HSE06 + SOC run on tetragonal BaAu2Se2 (space group I41/amd), electrons finished: thermopower S with 1e+18 carriers/cm³ at room temperature = -452 uV/K, thermopower S with 1e+19 carriers/cm³ at room temperature = -257 uV/K, thermopower S with 1e+20 carriers/cm³ at room temperature = -93 uV/K, thermopower S with 1e+21 carriers/cm³ at room temperature = -25 uV/K
HSE06 + SOC run on orthorhombic La3AsS6 (space group Cmc21), holes finished: thermopower S with 1e+18 carriers/cm³ at room temperature = 607 uV/K, thermopower S with 1e+19 carriers/cm³ at room temperature = 410 uV/K, thermopower S with 1e+20 carriers/cm³ at room temperature = 219 uV/K, thermopower S with 1e+21 carriers/cm³ at room temperature = 60 uV/K
r2SCAN + SOC run on orthorhombic Nb5Ga13 (space group Cmmm), electrons (remark: The undoped crystal's own electrons and holes change the coefficient by 10 μV/K or more up to 10²¹ per cm³ at 300 K, up to 10²¹ at 600 K and up to 10²¹ at 900 K, and the second set's often at heavier doping and lower temperature too. Those values, of which some even have their sign reversed, hang on the overlap, and on giving electrons and holes the same relaxation time. HSE06 gives these bands no gap) finished: thermopower S with 1e+18 carriers/cm³ at room temperature = 11 uV/K, thermopower S with 1e+19 carriers/cm³ at room temperature = 11 uV/K, thermopower S with 1e+20 carriers/cm³ at room temperature = 11 uV/K, thermopower S with 1e+21 carriers/cm³ at room temperature = 10 uV/K
HSE06 + SOC run on triclinic Sr(PF6)F (space group P-1), electrons finished: thermopower S with 1e+18 carriers/cm³ at room temperature = -426 uV/K, thermopower S with 1e+19 carriers/cm³ at room temperature = -234 uV/K, thermopower S with 1e+20 carriers/cm³ at room temperature = -80 uV/K
HSE06 + SOC run on tetragonal Ca2Al(SO4)2ClF2·4H2O (space group I4/m), holes (remark: The holes are so heavy that they may hop rather than move in bands, which the calculation assumes) finished: thermopower S with 1e+18 carriers/cm³ at room temperature = 754 uV/K, thermopower S with 1e+19 carriers/cm³ at room temperature = 556 uV/K, thermopower S with 1e+20 carriers/cm³ at room temperature = 357 uV/K, thermopower S with 1e+21 carriers/cm³ at room temperature = 160 uV/K
HSE06 + SOC run on orthorhombic GST124 (space group Pbam), holes finished: thermopower S with 1e+18 carriers/cm³ at room temperature = 550 uV/K, thermopower S with 1e+19 carriers/cm³ at room temperature = 353 uV/K, thermopower S with 1e+20 carriers/cm³ at room temperature = 159 uV/K, thermopower S with 1e+21 carriers/cm³ at room temperature = 39 uV/K
HSE06 + SOC run on anti-K2NiF4-type K4OBr2, electrons finished: thermopower S with 1e+18 carriers/cm³ at room temperature = -381 uV/K, thermopower S with 1e+19 carriers/cm³ at room temperature = -193 uV/K, thermopower S with 1e+20 carriers/cm³ at room temperature = -59 uV/K
HSE06 + SOC run on Sr6Cu(CN2)2N3 (space group P21/c), electrons finished: thermopower S with 1e+18 carriers/cm³ at room temperature = -517 uV/K, thermopower S with 1e+19 carriers/cm³ at room temperature = -321 uV/K, thermopower S with 1e+20 carriers/cm³ at room temperature = -148 uV/K, thermopower S with 1e+21 carriers/cm³ at room temperature = -44 uV/K